DFT results

formula; symmetry; theory; 4d orbital population per Zr atom (occupied states); occupied Zr 4d band center relative to the Fermi level [eV]; 3d orbital population per Ti atom (occupied states); occupied Ti 3d band center relative to the Fermi level [eV]; 4s orbital population per As atom (occupied states); occupied As 4s band center relative to the Fermi level [eV]
ordered Zr₀.₂₅Ti₀.₇₅As; P3m1; r2SCAN; 3.1; -3.05; 2.9; -2.50; 1.6; -11.68